| crystal | symmetry | system | functional | electron effective mass [mₑ] | measured |
|---|---|---|---|---|---|
| Ba<sub>2</sub>ZnBi<sub>2</sub> | Ibam, orthorhombic | - | r2SCAN+rVV10 | 0.78 | - |
| K<sub>3</sub>Na<sub>3</sub>MnCl<sub>8</sub> | R-3m, rhombohedral | - | r2SCAN+U+rVV10 | 0.46 | - |
| LiCuInAlS<sub>4</sub> | I-4, tetragonal | - | vdW-DF2 | 0.26 | - |
| CdMnTe<sub>2</sub> | Cm, monoclinic | biaxially strained by +2% in the (001) plane, cell otherwise fixed | r2SCAN | 0.16 | - |
| ordered Mg<sub>0.5</sub>Zn<sub>0.5</sub>O | P3m1, trigonal | +1.5% uniaxial strain parallel to [11-20] | PBEsol | 0.24 | - |
| La2ZnSnSe5 | Cmc21 | - | r2SCAN+rVV10 | 1.20 | - |
| LiSnBr<sub>3</sub> | Cmc2<sub>1</sub>, orthorhombic | atomically thin sheet, 1 ML | rev-vdW-DF2 | 0.53 | - |
| Ba<sub>2</sub>TmO<sub>3</sub>Cl | P4/nmm, tetragonal | - | r2SCAN | 0.72 | - |
| keatite (silicon(IV) oxide) | P4<sub>3</sub>2<sub>1</sub>2, tetragonal | - | r2SCAN | 0.54 | SiO2 (amorphous): electron mass 0.5 m_e (film, tunnelling effective mass, thermally grown thin oxide, Fowler-Nordheim tunnelling) |
| Pb3SnTe4 | Pmn21 | - | r2SCAN+rVV10 | 0.56 | - |
| orthorhombic Rb3LuP2 | Ibam, no. 72 | - | r2SCAN+rVV10 | 0.40 | - |
| Cs<sub>2</sub>Hg<sub>3</sub>Hf<sub>2</sub>S<sub>8</sub> | P-1, triclinic | - | r2SCAN | 0.50 | - |
| ordered Mg<sub>0.75</sub>Cd<sub>0.25</sub>F<sub>2</sub> | Cmmm, orthorhombic | - | LDA | 0.54 | - |
| Rh<sub>2</sub>O<sub>3</sub> (dirhodium trioxide) | Pbca, orthorhombic | - | r2SCAN | 1.60 | - |
| Ca<sub>2</sub>HfGeO<sub>6</sub> | I4/m, tetragonal | - | PBEsol | 0.54 | - |
| tetragonal lanthanum orthovanadate | - | +2% uniaxial strain parallel to [100] | optB88-vdW | 1.26 | - |
| RbZn<sub>2</sub>(BO<sub>3</sub>)Br<sub>2</sub> | R32, rhombohedral | - | r2SCAN | 0.45 | - |
| pyrochlore bismuth ruthenium oxide | - | - | HSE06 | 0.98 | - |
| SrPbF<sub>6</sub> (strontium hexafluoroplumbate(IV)) | R-3, rhombohedral | same cell size and shape as SrSnF<sub>6</sub> | r2SCAN | 1.04 | - |
| Ag2SbAlSe4 | I-4 | - | HSE06 | 0.69 | - |
| Y<sub>2</sub>CuFeO<sub>6</sub> | P2<sub>1</sub>/c, monoclinic | - | r2SCAN+U | 2.30 | - |
| Rb<sub>2</sub>LiLuF<sub>6</sub> | Fm-3m, cubic | - | r2SCAN | 0.51 | - |
| PbUNbO<sub>6</sub> | P-31c, trigonal | - | r2SCAN+U | 8.90 | - |
| Sr<sub>3</sub>GeSe<sub>4</sub> | Pmn2<sub>1</sub>, orthorhombic | - | r2SCAN+rVV10 | 0.37 | - |